First-principles data

r2SCAN gives intermetallic Y5AgAu4 (space group P4/mmm, tetragonal) a density of states at the Fermi level with spin-orbit coupling of 0.48 per eV per atom.
r2SCAN predicts that intermetallic LaNiCuSn2 (space group P4/nmm, tetragonal) has a density of states at the Fermi level with spin-orbit coupling of 0.42 per eV per atom.
r2SCAN gives intermetallic V4WPt5 (space group P4/mmm, tetragonal) a density of states at the Fermi level with spin-orbit coupling of 0.76 per eV per atom and a spin-orbit-corrected cohesive energy E_coh of 5.73 eV/atom.
r2SCAN predicts that La8CoAu2 (space group C2/m) has a density of states at the Fermi level with spin-orbit coupling of 0.92 per eV per atom.
r2SCAN+rVV10 gives Ta2PdTe5 (tantalum palladium telluride) (space group Cmcm, orthorhombic) a density of states at the Fermi level with spin-orbit coupling of 0.16 per eV per atom.
r2SCAN gives intermetallic YMg4Pt5 (space group P4/mmm, tetragonal) a density of states at the Fermi level with spin-orbit coupling of 0.27 per eV per atom and a spin-orbit-corrected cohesive energy E_coh of 4.56 eV/atom.
r2SCAN gives intermetallic Ta2Pt9Cu (space group P4/mmm, tetragonal) a density of states at the Fermi level with spin-orbit coupling of 0.45 per eV per atom and a spin-orbit-corrected cohesive energy E_coh of 6.01 eV/atom.
r2SCAN predicts that Ba2ZnOsO6 (barium zinc osmium oxide) (space group Fm-3m, cubic) has a density of states at the Fermi level with spin-orbit coupling of 0.50 per eV per atom.
r2SCAN predicts that Ti3PtO (space group Cmcm) has a density of states at the Fermi level with spin-orbit coupling of 0.71 per eV per atom and a spin-orbit-corrected cohesive energy E_coh of 6.00 eV/atom.
r2SCAN predicts that intermetallic BaPdAuZn (space group R3m, rhombohedral) has a density of states at the Fermi level with spin-orbit coupling of 0.32 per eV per atom.
r2SCAN+rVV10 gives Ba3WN3 (barium tungsten nitride) (space group P63/m, hexagonal) a density of states at the Fermi level with spin-orbit coupling of 0.14 per eV per atom.
r2SCAN gives intermetallic Sr2PtZn3Ga4 (space group P-4m2, tetragonal) a density of states at the Fermi level with spin-orbit coupling of 0.42 per eV per atom.
r2SCAN predicts that Ag2HgAuF8 (silver mercury gold fluoride) (space group P-1, triclinic) has a density of states at the Fermi level with spin-orbit coupling of 0.40 per eV per atom.
r2SCAN predicts that intermetallic Y5Ga2Sn2 (space group Cmce, orthorhombic) has a density of states at the Fermi level with spin-orbit coupling of 0.49 per eV per atom.
r2SCAN gives intermetallic PtAu14Sn (space group Amm2, orthorhombic) a density of states at the Fermi level with spin-orbit coupling of 0.36 per eV per atom.
r2SCAN gives Sr2AuGaN (strontium gold gallium nitride) (space group P21/m, monoclinic) a density of states at the Fermi level with spin-orbit coupling of 0.60 per eV per atom.